DFT results

Formula & Space group & Case & Functional & Remark & Electron-phonon resistivity at 300 K [μΩ·cm] \\
\hline
SrAu$_{2}$Ga & #166 & - & r2SCAN & - & 18.3 \\
HfRhIrZn & #216 & - & r2SCAN & - & 10.0 \\
Sr$_{2}$ZnIn$_{3}$ & #8 & on the lattice of Sr2MgIn3 & r2SCAN & - & 44.1 \\
half-Heusler MgPdSb & - & - & r2SCAN & - & 10.3 \\
Ti$_{4}$C$_{2}$SnP & #187 & - & r2SCAN & - & 19.9 \\
Y2Pt2Au & Immm & - & r2SCAN & - & 21.1 \\
SrAu2Ge2 & I4/mmm & - & PBEsol & - & 22.4 \\
Sc$_{2}$RuPd & #225 & - & PBEsol & - & 5.0 \\
Sc$_{5}$AsSe$_{4}$ & #71 & - & r2SCAN & - & 36.0 \\
TbAl$_{2}$Ge$_{2}$ & #164 & - & r2SCAN & - & 18.0 \\
Pt$_{3}$Au & #123 & - & PBEsol & - & 11.6 \\
YPdAl$_{5}$ & #123 & - & PBEsol & - & 12.3 \\
TaNbVN$_{3}$ & #38 & - & PBEsol & doubtful & 40.7 \\
InZr$_{3}$N$_{2}$ & #194 & - & r2SCAN & - & 90.0 \\
PtAu$_{2}$Zn & #123 & - & PBEsol & - & 9.9 \\